Calculated properties

| Compound | Symmetry | Functional | Result |
|---|---|---|---|
| La6Zn5Sn intermetallic | No. 65 | r²SCAN | ε″ (interband, 0.5 eV) 53; ε″ (interband, 0.75 eV) 27; ε″ (interband, 1 eV) 35; ε″ (interband, 1.25 eV) 36; ε″ (interband, 1.5 eV) 30; ε″ (interband, 2 eV) 22 |
| SrLa2Si2 | P4/mbm | r²SCAN | ε″ (interband, 3 eV) 10; ε″ (interband, 5 eV) 6.9 |
| Th5PSe4 | I4/mmm | r2SCAN+rVV10 | ε″ (interband, 0.5 eV) 25; ε″ (interband, 0.75 eV) 46; ε″ (interband, 1 eV) 33; ε″ (interband, 1.25 eV) 17; ε″ (interband, 1.5 eV) 9.1; ε″ (interband, 2 eV) 4.6 |
| RhZn2 | Cmcm | r²SCAN | ε″ (interband, 0.5 eV) 25; ε″ (interband, 0.75 eV) 23; ε″ (interband, 1 eV) 27; ε″ (interband, 1.25 eV) 26; ε″ (interband, 1.5 eV) 28; ε″ (interband, 2 eV) 18 |
| AuZn2 intermetallic | No. 63 | r²SCAN | ε″ (interband, 3 eV) 10; ε″ (interband, 5 eV) 3.8 |
| Ti4WIr3 | P4/mmm | r²SCAN | ε″ (interband, 3 eV) 18; ε″ (interband, 5 eV) 16 |
| LaAu3Al7 intermetallic | No. 167 | r²SCAN | ε″ (interband, 3 eV) 20; ε″ (interband, 5 eV) 7.0 |
| LaMg2Ru intermetallic | No. 63 | r²SCAN | ε″ (interband, 3 eV) 10; ε″ (interband, 5 eV) 4.8 |
| scandium zirconium vanadium antimonide (ScZrV2Sb2) | No. 107 | r²SCAN | ε″ (interband, 3 eV) 11; ε″ (interband, 5 eV) 9.1 |
| Sc3NbCo4 intermetallic | No. 139 | r²SCAN | ε″ (interband, 3 eV) 19; ε″ (interband, 5 eV) 9.7 |
| YMg4Pt2 intermetallic | No. 136 | r²SCAN | ε″ (interband, 3 eV) 7.2; ε″ (interband, 5 eV) 5.0 |
| lanthanum yttrium selenide (LaY2Se4) | No. 63 | r2SCAN+rVV10 | ε″ (interband, 3 eV) 0.47; ε″ (interband, 5 eV) 8.2 |
| Hf2Zn2Al intermetallic | No. 127 | r²SCAN | ε″ (interband, 3 eV) 12; ε″ (interband, 5 eV) 9.4 |
| Y2PdAu3Al4 intermetallic | No. 115 | r²SCAN | ε″ (interband, 0.5 eV) 68; ε″ (interband, 0.75 eV) 40; ε″ (interband, 1 eV) 29; ε″ (interband, 1.25 eV) 22; ε″ (interband, 1.5 eV) 15; ε″ (interband, 2 eV) 11 |
| Y6Ag5Sn | Immm | r²SCAN | ε″ (interband, 0.5 eV) 84; ε″ (interband, 0.75 eV) 33; ε″ (interband, 1 eV) 20; ε″ (interband, 1.25 eV) 17; ε″ (interband, 1.5 eV) 13; ε″ (interband, 2 eV) 11 |
| Pu2Ti2O5Se2 | No. 139 | r²SCAN | ε″ (interband, 3 eV) 3.5; ε″ (interband, 5 eV) 6.5 |
| strontium calcium bismuth fluoride (Sr2Ca4Bi3F2) | No. 139 | r2SCAN+rVV10 | ε″ (interband, 0.5 eV) 9.7; ε″ (interband, 0.75 eV) 4.0; ε″ (interband, 1 eV) 4.2; ε″ (interband, 1.25 eV) 4.6; ε″ (interband, 1.5 eV) 1.8; ε″ (interband, 2 eV) 1.1 |
| PtAg2Au9 intermetallic | No. 123 | r²SCAN | ε″ (interband, 0.5 eV) 65; ε″ (interband, 0.75 eV) 32; ε″ (interband, 1 eV) 13; ε″ (interband, 1.25 eV) 8.4; ε″ (interband, 1.5 eV) 7.9; ε″ (interband, 2 eV) 7.6 |
| Ba2Pd4Ge3Bi | No. 115 | r²SCAN | ε″ (interband, 3 eV) 7.2; ε″ (interband, 5 eV) 7.8 |
| PaHCl | No. 166 | r2SCAN+rVV10 | ε″ (interband, 3 eV) 11; ε″ (interband, 5 eV) 5.3 |
| Zr4Nb3 intermetallic | No. 11 | r²SCAN | ε″ (interband, 0.5 eV) 165; ε″ (interband, 0.75 eV) 82; ε″ (interband, 1 eV) 48; ε″ (interband, 1.25 eV) 32; ε″ (interband, 1.5 eV) 22; ε″ (interband, 2 eV) 14 |
| yttrium rhodium zinc germanide (YRhZnGe2) | No. 119 | r²SCAN | ε″ (interband, 0.5 eV) 28; ε″ (interband, 0.75 eV) 32; ε″ (interband, 1 eV) 34; ε″ (interband, 1.25 eV) 30; ε″ (interband, 1.5 eV) 21; ε″ (interband, 2 eV) 19 |
| La4RhAl12 | Im-3m | r²SCAN | ε″ (interband, 3 eV) 18; ε″ (interband, 5 eV) 8.0 |
| MgGaBi2 intermetallic | No. 123 | r2SCAN+rVV10 | ε″ (interband, 3 eV) 14; ε″ (interband, 5 eV) 4.2 |
| Ti4NbCo3 intermetallic | No. 47 | r²SCAN | ε″ (interband, 0.5 eV) 56; ε″ (interband, 0.75 eV) 37; ε″ (interband, 1 eV) 35; ε″ (interband, 1.25 eV) 30; ε″ (interband, 1.5 eV) 32; ε″ (interband, 2 eV) 28 |
| YbCu4Ag | F-43m | r²SCAN | ε″ (interband, 3 eV) 8.7; ε″ (interband, 5 eV) 6.1 |
| YNi3Al9 | R32 | r²SCAN | ε″ (interband, 3 eV) 24; ε″ (interband, 5 eV) 8.4 |
| LaAg2Zn3 intermetallic | No. 191 | r²SCAN | ε″ (interband, 0.5 eV) 70; ε″ (interband, 0.75 eV) 55; ε″ (interband, 1 eV) 31; ε″ (interband, 1.25 eV) 23; ε″ (interband, 1.5 eV) 20; ε″ (interband, 2 eV) 19 |
| ordered In0.0625Ga0.875Al0.0625 | No. 38 | r²SCAN | ε″ (interband, 0.5 eV) 160; ε″ (interband, 0.75 eV) 68; ε″ (interband, 1 eV) 67; ε″ (interband, 1.25 eV) 61; ε″ (interband, 1.5 eV) 45; ε″ (interband, 2 eV) 16 |
| lanthanum palladium germanide (LaPd4Ge) | No. 65 | r²SCAN | ε″ (interband, 0.5 eV) 69; ε″ (interband, 0.75 eV) 68; ε″ (interband, 1 eV) 44; ε″ (interband, 1.25 eV) 28; ε″ (interband, 1.5 eV) 23; ε″ (interband, 2 eV) 16 |
| Rh3Zn3Ga intermetallic | No. 65 | r²SCAN | ε″ (interband, 0.5 eV) 22; ε″ (interband, 0.75 eV) 16; ε″ (interband, 1 eV) 17; ε″ (interband, 1.25 eV) 18; ε″ (interband, 1.5 eV) 19; ε″ (interband, 2 eV) 18 |
| Ag3GeI2F6 | No. 12 | r²SCAN | ε″ (interband, 0.5 eV) 6.6; ε″ (interband, 0.75 eV) 4.5; ε″ (interband, 1 eV) 2.0; ε″ (interband, 1.25 eV) 0.63; ε″ (interband, 1.5 eV) 0.74; ε″ (interband, 2 eV) 0.71 |